Simulation summary

[HSE] BaHBrCl (Pm) (remark: doubtful: it includes the strain energy of another functional's geometry): energy of mixing from BaHBr2 and BaHCl2 in the P2/m structure = 12.18 meV/atom